DFT (PBEsol) gives SiMoN2 in P4/mmm a unit cell volume of 38.74 Å³, a number of formula units Z of 1 and a volume per atom of 9.684 Å³. r2SCAN meta-GGA predicts that cubic Si₄C₃Ge in P4̄3m has a unit-cell volume (8 atoms) of 101.2 Å³ and a volume per atom of 12.65 Å³. r2SCAN meta-GGA gives orthorhombic ZnCuSc in Amm2 a unit-cell volume (Z = 8) of 373.2 Å³. r2SCAN+D3(BJ) predicts that zinc-blende ZnSe in F-43m has a cell volume V (8 atoms) of 177.5 Å³ and a volume per atom of 22.18 Å³. PET-OMat-S (machine-learned potential) gives tetragonal Pd₂YAg in P4/mmm a unit cell volume of 75.51 Å³ and a number of formula units Z of 1. PBE+U predicts that orthorhombic Co₂Rb₃O₄ in Cmcm has a cell volume V (Z = 4) of 669.2 Å³. DFT (PBEsol) gives Ta4SiC2P in P-6m2 a unit cell volume of 107.3 Å³ and a number of formula units Z of 1. r2SCAN meta-GGA predicts that monoclinic Tl₂Sm₅ in C2/c has a conventional cell volume of 849.2 Å³ and a number of atoms in the cell of 28. HSE06 hybrid DFT predicts that tetragonal TiSiO₄ in I4̄ has a volume of the conventional unit cell of 243.7 Å³ and a number of formula units Z of 2. DFT (PBEsol) gives trigonal AlIn₃N₃P in P3m1 a volume of the conventional unit cell of 129.9 Å³ and a number of atoms in the cell of 8. MACE-MPA-0 (machine-learned potential) predicts that face-centered cubic Ru has a unit cell volume (4 atoms) of 56.14 Å³. SevenNet-0 (machine-learned potential) predicts that monoclinic MoWN₂ in Cc has a unit cell volume (32 atoms) of 331.8 Å³. r2SCAN meta-GGA gives rhombohedral HgNi₃CsS₂ in R3̄m a unit cell volume (hexagonal axes) of 501.5 Å³ and a number of atoms in the cell of 21. DFT (PBEsol) gives spinel Co₃O₄ (remark: doubtful) a cell volume V of 497.5 Å³, a number of formula units Z of 8 and a volume per atom of 8.883 Å³. r2SCAN+U predicts that orthorhombic Mn₂KF₇ in Cmce has a conventional cell volume of 499.6 Å³, a number of formula units Z of 4 and a volume per atom of 12.49 Å³. HSE06 hybrid DFT gives hexagonal AlW₂C in P6₃/mmc a cell volume of 104.9 Å³ and a number of formula units Z of 2.